Computed values

crystal  symmetry  functional  result
Y6Sn2ON  Fm-3m  r²SCAN  interband ε2 (3 eV) 13; interband ε2 (5 eV) 7.6
Y6Mg23Ru  Fm-3m  r²SCAN  interband ε2 (3 eV) 8.1; interband ε2 (5 eV) 2.7
Pd3Cu3Au2  Pmmm  r²SCAN  interband ε2 (3 eV) 10; interband ε2 (5 eV) 5.1
Pt2RhSe6  C2/m  r2SCAN+rVV10  interband ε2 (3 eV) 17; interband ε2 (5 eV) 5.7
La8RuAl2  C2/m  r²SCAN  interband ε2 (3 eV) 13; interband ε2 (5 eV) 5.8
BaMg3In2  C2/m  r²SCAN  interband ε2 (3 eV) 12; interband ε2 (5 eV) 2.6
SrPdP  P63/mmc  r²SCAN  interband ε2 (0.5 eV) 0.22; interband ε2 (0.75 eV) 4.3; interband ε2 (1 eV) 23; interband ε2 (1.25 eV) 5.5; interband ε2 (1.5 eV) 2.9; interband ε2 (2 eV) 10
Sc5Rh4Si6  Immm  r²SCAN  interband ε2 (3 eV) 15; interband ε2 (5 eV) 8.2
Mn2Pd3In  Cmmm  r²SCAN  interband ε2 (0.5 eV) 68; interband ε2 (0.75 eV) 40; interband ε2 (1 eV) 33; interband ε2 (1.25 eV) 26; interband ε2 (1.5 eV) 24; interband ε2 (2 eV) 24
Cu5Al  P-62m  r²SCAN  interband ε2 (0.5 eV) 25; interband ε2 (0.75 eV) 17; interband ε2 (1 eV) 27; interband ε2 (1.25 eV) 31; interband ε2 (1.5 eV) 26; interband ε2 (2 eV) 7.9
NiTe  R-3m  r2SCAN+rVV10  interband ε2 (3 eV) 3.8; interband ε2 (5 eV) 5.5
TiVB4  Immm  r²SCAN  interband ε2 (3 eV) 13; interband ε2 (5 eV) 9.3
CaCuF6  R-3m  r²SCAN  interband ε2 (0.5 eV) 13; interband ε2 (0.75 eV) 0.63; interband ε2 (1 eV) 0.14; interband ε2 (1.25 eV) 0.56; interband ε2 (1.5 eV) 1.0; interband ε2 (2 eV) 2.3
Nb2ZnIn  P4/mmm  r²SCAN  interband ε2 (3 eV) 21; interband ε2 (5 eV) 10
CaIrGa6  P4/mmm  r²SCAN  interband ε2 (3 eV) 16; interband ε2 (5 eV) 7.6
LaZrNi2As2  P-3m1  r²SCAN  interband ε2 (3 eV) 11; interband ε2 (5 eV) 7.6
Hf3Pt2CuZn3  P-62m  r²SCAN  interband ε2 (3 eV) 13; interband ε2 (5 eV) 10
ScCu2Zn5  Immm  r²SCAN  interband ε2 (0.5 eV) 54; interband ε2 (0.75 eV) 43; interband ε2 (1 eV) 37; interband ε2 (1.25 eV) 32; interband ε2 (1.5 eV) 23; interband ε2 (2 eV) 20
Ca2MgZn3Sn4  P-4m2  r²SCAN  interband ε2 (0.5 eV) 22; interband ε2 (0.75 eV) 14; interband ε2 (1 eV) 12; interband ε2 (1.25 eV) 10; interband ε2 (1.5 eV) 17; interband ε2 (2 eV) 24
ScZn2Ga3  Cmmm  r²SCAN  interband ε2 (0.5 eV) 46; interband ε2 (0.75 eV) 27; interband ε2 (1 eV) 31; interband ε2 (1.25 eV) 39; interband ε2 (1.5 eV) 36; interband ε2 (2 eV) 40
CaNbGe3  P63/mmc  r²SCAN  interband ε2 (3 eV) 16; interband ε2 (5 eV) 9.0
SrY6Te8  Fm-3m  r2SCAN+rVV10  interband ε2 (0.5 eV) 2.9; interband ε2 (0.75 eV) 2.8; interband ε2 (1 eV) 5.0; interband ε2 (1.25 eV) 2.4; interband ε2 (1.5 eV) 1.7; interband ε2 (2 eV) 1.2
La4Mg3In  R-3m  r²SCAN  interband ε2 (0.5 eV) 39; interband ε2 (0.75 eV) 25; interband ε2 (1 eV) 39; interband ε2 (1.25 eV) 33; interband ε2 (1.5 eV) 28; interband ε2 (2 eV) 20
Sc2RhCuAl4  Amm2  r²SCAN  interband ε2 (3 eV) 13; interband ε2 (5 eV) 12